Computed values

Formula	Space group	Method	Remark	Result
NiCuSb2	P-3m1	PBEsol + SOC	-	phonon energy at which the cumulative resistivity at 77 K reaches 50% of its total 12 meV
amorphous Ge–Se–S (21 at.% Ge, 42 at.% Se and 37 at.% S)	-	r²SCAN	a learned potential made the glass	low-frequency dielectric constant 6.350
Zr5Fe2	C2/c	r²SCAN	-	N_4d(EF) of Zr in states/(eV·Zr atom) 0.91; N_3d(EF) of Fe in states/(eV·Fe atom) 0.78
KTmTe2	R-3m	r²SCAN+rVV10 shifted to the HSE06 gap	4f levels left out	calculated energy difference ΔE (absorption onset minus band gap) 1.14 eV; photon energy hν at the 10 per micron onset of direct absorption 3.14 eV; direct optical absorption coefficient α at λ = 589 nm 0.00 per μm; photovoltaic efficiency limit of a 0.5 μm film from direct optical transitions 1.9 %
AgCd2GaS4	Pmn21	LAK	-	E_form -0.84 eV/atom
Ba3Bi2Te2S4	R-3m	r²SCAN + SOC	-	spin splitting of the valence band 0.00 meV; VB spin-splitting coefficient α 0.00 eV Å; conduction band spin-splitting energy 0.00 meV; spin-splitting coefficient α for conduction electrons 0.00 eV Å
CoNi5Rh2	Pbam	r²SCAN + SOC	-	Co orbital magnetic moment (spin quantization axis along a) 0.076 Bohr magnetons; m_orb(Co) for M ∥ b 0.081 Bohr magnetons
Mg4TaPd5	P4/mmm	r²SCAN	-	DOS(EF) (with SOC) 0.37 per eV per atom
GaTi4Se4S4	F-43m	r²SCAN	-	distance to the convex hull 11 meV atom⁻¹; cohesive energy of the solid 4.70 eV/atom; ρ 4.21 g/cm3
W2RuPt	P4/mmm	r²SCAN	-	calculated band gap including spin-orbit coupling 0.00 eV
TiV5Mo2	I4/mmm	r²SCAN	-	Fermi-level density of states 1.13 per eV per atom
ThCuSi	P6_3/mmc	Meep, on r²SCAN	-	photomask dense-line image contrast 93.9 %; mask-induced best-focus difference between two pitches 6.3 nm
AgCu2GeF8	P-1	r²SCAN	-	elastic tensor component C44 26.7 GPa; elastic tensor component C55 15.5 GPa; elastic tensor component C66 10.8 GPa; elastic tensor component C14 -0.2 GPa; elastic tensor component C15 0.6 GPa; elastic tensor component C16 7.6 GPa
SrMgSn2Cl8	P2/m	r²SCAN+rVV10 shifted to the HSE06 gap	-	photon energy hν at the 1 per micron onset of direct absorption 4.19 eV; calculated energy difference ΔE (absorption onset minus band gap) 0.37 eV; photon energy hν at the 10 per micron onset of direct absorption 4.38 eV; direct optical absorption coefficient α at λ = 589 nm 0.00 per μm; photovoltaic efficiency limit of a 0.5 μm film from direct optical transitions 0.0 %
Sc2Sn3N4	P-3m1	r²SCAN	-	DOS within ~0.2 eV of EF 0.115 states/eV per atom
Y2IrGa8	P4/mmm	r²SCAN	-	shear modulus μ 47.9 GPa; Young's modulus 122 GPa; Poisson ratio (ν) 0.27; ρ 7.57 g/cm3; incompressibility K 88.0 GPa; elastic anisotropy (universal index) 0.23